DFT results

Calculations on trigonal magnesium cadmium sulfide MgCdS2 [P3m1] with PET-OMat-S (machine-learned potential) yield an energy relative to the Pmc21 ordering of 3.462 meV/atom.